Simulation summary

At the r²SCAN+rVV10 level, C13H13ClN4O6 in P-1 shows a nearest neighbours (H–O) of 0.99 Å, a nearest neighbours (H–N) of 1.04 Å, a nearest neighbours (C–H) of 1.08 Å, a nearest neighbours (C–N) of 1.27 Å, a nearest neighbours (C–C) of 1.38 Å and a nearest neighbours (C–O) of 1.38 Å.
According to r²SCAN+rVV10, AgMn2SnSe4 in I-42m has a nearest neighbours (Mn–Se) of 2.52 Å, a nearest neighbours (Ag–Se) of 2.64 Å and a nearest neighbours (Sn–Se) of 2.70 Å.
At the r2SCAN level, EuSn3 in Pm-3m shows a nearest neighbours (Eu–Sn) of 3.36 Å.
At the r2SCAN level, BaSrNi2 in Amm2 shows a nearest neighbours (Ni–Ni) of 2.29 Å, a nearest neighbours (Sr–Ni) of 2.97 Å and a nearest neighbours (Ba–Ni) of 3.09 Å.
At the r2SCAN level, LiZr5P6 in C2/m shows a nearest neighbours (Li–P) of 2.62 Å and a nearest neighbours (Zr–P) of 2.63 Å.
According to r2SCAN, Mn22GaC6 in P-1 has a nearest neighbours (Mn–C) of 2.02 Å, a nearest neighbours (Mn–Mn) of 2.36 Å and a nearest neighbours (Mn–Ga) of 2.56 Å.
According to r2SCAN, NaGeTaO5 in C2/c has a nearest neighbours (Ge–O) of 1.74 Å, a nearest neighbours (Ta–O) of 1.95 Å and a nearest neighbours (Na–O) of 2.31 Å.
According to r2SCAN, ScZrFe2Si2C in Cm has a nearest neighbours (Fe–C) of 1.76 Å, a nearest neighbours (Fe–Si) of 2.23 Å, a nearest neighbours (Zr–C) of 2.43 Å and a nearest neighbours (Sc–C) of 2.44 Å.
According to r2SCAN, Cd2Ge2AsP3 in C2 has a nearest neighbours (Ge–P) of 2.34 Å, a nearest neighbours (Ge–As) of 2.43 Å and a nearest neighbours (Cd–P) of 2.56 Å.
At the r²SCAN+rVV10 level, Ba8Bi3AsBr4 in R-3m shows a nearest neighbours (Ba–As) of 3.31 Å, a nearest neighbours (Ba–Bi) of 3.42 Å and a nearest neighbours (Ba–Br) of 3.50 Å.
At the r²SCAN+rVV10 level, SrAu2Bi4 in Cmmm shows a nearest neighbours (Au–Au) of 2.66 Å, a nearest neighbours (Au–Bi) of 2.93 Å and a nearest neighbours (Sr–Au) of 3.53 Å.
At the r2SCAN level, La2Mg in I4/mmm shows a nearest neighbours (La–Mg) of 3.44 Å.